1. Al9Y3N2 (P-3m1, #164): PBEsol+SOC DOS within ~0.4 eV of EF 0.458 states/eV per atom
2. Zr2TiNb3N6 (P3m1), neutral Zr vacancy (site 2 of 2), 48-atom cell: DFT-r2SCAN DOS within ~0.4 eV of EF 0.355 states/eV per atom
3. CaZn3RuO6 (R-3c, #167): DFT-PBEsol (remark: doubtful) DOS within ~0.4 eV of EF 0.287 states/eV per atom
4. MgLa2Ir3Ge4 (C222), Pb substituting for Ge (site 1 of 3), 1 in 12: DFT-r2SCAN DOS within ~0.4 eV of EF 0.541 states/eV per atom
5. La4RhO7 (C2/m), neutral H interstitial, 36-atom cell: HISS DOS within ~0.4 eV of EF 0.055 states/eV per atom
6. HfNi4Hg (F-43m, #216): DFT-r2SCAN DOS within ~0.4 eV of EF 0.687 states/eV per atom
7. IrIn2 (Fddd, #70), +3% (001) biaxial strain: vdW-DF3-opt1 DOS within ~0.4 eV of EF 0.561 states/eV per atom, E(ε) − E(0) 21.48 meV/atom, ⟨σ∥⟩ (tension positive) 5.420 GPa
8. Ag5Te2Se (C2/c, #15), -2.4% (001) biaxial strain: DFT-r2SCAN (remark: doubtful: the average over energy may be far from the value at the Fermi level itself, and can even change the other way) DOS within ~0.4 eV of EF 0.347 states/eV per atom
9. NbVW2 (F-43m, #216), Fe(W) center (next to 4 V and 4 W), Fe doping level: 25%: HSE12 DOS within ~0.4 eV of EF 0.433 states/eV per atom
10. TaNb2MoSe8 (Pmm2): vdW-DF2 DOS within ~0.4 eV of EF 0.639 states/eV per atom
11. NaFe2BiO6 (R3), neutral Na vacancy, 40-atom cell: DFT-PBEsol (remark: doubtful: the moment doesn't fit the electron count, so bands are partly filled on this k-mesh) DOS within ~0.4 eV of EF 0.371 states/eV per atom, spin polarization ratio near the Fermi energy -17.63 %, net spin magnetisation per cell 25.8 μ_B, largest single-site spin moment (m_max) 2.537 μ_B
12. Ni5Al6 (Immm, #71), +2% (001) biaxial strain: DFT-r2SCAN DOS within ~0.4 eV of EF 0.389 states/eV per atom, E(ε) − E(0) 9.636 meV/atom, ⟨σ∥⟩ (tension positive) 5.937 GPa
13. NiPO4 (I41/a, #88), external pressure of 6 GPa: DFT-r2SCAN DOS within ~0.4 eV of EF 0.341 states/eV per atom, spin polarization ratio near the Fermi energy -96.18 %, largest single-site spin moment (m_max) 1.990 μ_B
14. Ag2O (Pnma, #62): DFT-r2SCAN DOS within ~0.4 eV of EF 0.213 states/eV per atom
15. Au8CuGe2 (C2/m, #12), N(i)^× center, supercell size: 33 atoms: r2SCAN+SOC DOS within ~0.4 eV of EF 0.300 states/eV per atom
16. Hf2Si (I4/mcm, #140), Cd(Si) center, Cd doping level: 25%: LAK DOS within ~0.4 eV of EF 0.595 states/eV per atom
17. ordered SrMgSi0.5Ge0.5 (P21/m, #11): DFT-r2SCAN DOS within ~0.4 eV of EF 0.083 states/eV per atom
18. alpha′-CoFe: optPBE-vdW DOS within ~0.4 eV of EF 0.913 states/eV per atom, spin polarization ratio near the Fermi energy -67.48 %, largest single-site spin moment (m_max) 2.670 μ_B; vs experiment: ordered moment = 3 μB (CuZn type, for Fe, ordered state)
19. Mg12Ag2AlGa (Cmmm), +1% biaxial strain in the (001) plane, other dimensions held: mBEEF DOS within ~0.4 eV of EF 0.374 states/eV per atom
20. MgAu6Ag (P-6m2), Li substituting for Au (site 2 of 2), 1 in 18: DFT-HSE06 DOS within ~0.4 eV of EF 0.244 states/eV per atom
21. Hf2S3 (R-3), neutral Hf vacancy (site 1 of 3), 30-atom cell: DFT-PBEsol (remark: doubtful: it relaxed to a cell whose proportions differ from the given one's by over 8%) DOS within ~0.4 eV of EF 0.337 states/eV per atom
22. Pd3Bi2S2 (C2/m, #12): HSE12s DOS within ~0.4 eV of EF 0.234 states/eV per atom
23. FePt2Ni (P4/mmm, #123), Cd(Ni) center, Cd doping level: 25%: LAK DOS within ~0.4 eV of EF 0.564 states/eV per atom, spin polarization ratio near the Fermi energy -59.28 %, net spin magnetisation per cell 19.78 μ_B, largest single-site spin moment (m_max) 3.507 μ_B
24. Ta5Ti3C8 (C2/m, #12), v(C)^× center (site 3 of 3), supercell size: 32 atoms: vdW-DF3-opt1 DOS within ~0.4 eV of EF 0.309 states/eV per atom